Calculated properties

NaSn(HPO4)F (Pnma) by r2SCAN+rVV10 → b-axis hole effective mass 0.54 m₀, a-axis hole effective mass 1.6 m₀, c-axis hole effective mass 50 m₀
HfSH2 (R3m) by PET-OMAD-S (machine-learned potential) → lowest q = 0 optical phonon frequency ν_opt (minus sign if imaginary) 274.7 cm^-1
Cs2SrBr2Cl2 (I4/mmm) by r2SCAN+rVV10 → conduction-band effective mass parallel to the ab plane 0.39 m₀, electron effective mass along [001] 0.44 m₀
Mn2Rh5SiB2 (P4/mbm) by r2SCAN → electric field gradient V_zz at Mn -2.13 ×10²¹ V/m², Mn quadrupolar asymmetry parameter η_Q 0.60, unsigned quadrupole coupling constant (QCC) of Mn 17.0 MHz, highest zero-field quadrupole resonance frequency of the Mn nuclei 4.80 MHz, electric field gradient V_zz at Si 3.21 ×10²¹ V/m², Si quadrupolar asymmetry parameter η_Q 0.00
Hf2NiGe2 (C2/m) by r2SCAN → resistivity–mean free path product along the worst axis 27.5 ×10⁻¹⁶ Ω m²
C22H26O6S (Amm2) by r2SCAN+rVV10 → d_NN(H–O) 0.97 Å, d_NN(C–H) 1.08 Å, d_NN(C–C) 1.21 Å, d_NN(C–O) 1.44 Å, d_NN(O–S) 1.45 Å
AlGa3N4(010) [Cm] [wurtzite (11-20)] with a Sr4P2O(001) [I4/mmm] overlayer by r2SCAN+rVV10 → separation work 1.01 J m⁻², minimum atom–atom distance between film and substrate 2.41 Å, interfacial dipole -1.30 eV
LiBiS2 (R-3m) by r2SCAN → electronic part of the relative permittivity (ε_el) 8.66, wavenumber of the lowest optical phonon at the Γ point 55 cm^-1, max. Gamma-point phonon frequency (incl. LO/TO splitting) 332 cm^-1, lowest IR-active phonon frequency 55 cm^-1, static birefringence 10.61
W3Al (Cmcm) by r2SCAN → electric field gradient V_zz at Al -1.55 ×10²¹ V/m², Al quadrupolar asymmetry parameter η_Q 0.88, unsigned quadrupole coupling constant (QCC) of Al 5.48 MHz, highest zero-field quadrupole resonance frequency of the Al nuclei 1.48 MHz
SnGeSi2O8 (Cmmm) by HSE06 → calculated direct band gap 4.603 eV
K2AgAsBr6 (R-3) by r2SCAN+rVV10 → electric field gradient V_zz at K 0.93 ×10²¹ V/m², K quadrupolar asymmetry parameter η_Q 0.00, unsigned quadrupole coupling constant (QCC) of K 1.35 MHz, highest zero-field quadrupole resonance frequency of the K nuclei 0.675 MHz, electric field gradient V_zz at Ag 0.89 ×10²¹ V/m², Ag quadrupolar asymmetry parameter η_Q 0.00
LiScPdSn (F-43m) by r2SCAN → K/μ 1.79, compressional wave velocity 5.08 km s⁻¹, transverse wave speed c_T 2.88 km s⁻¹, average elastic wave velocity v_m 3.20 km s⁻¹, Debye temperature (Θ_D) 370 K, κ_ph,min 0.91 W/m·K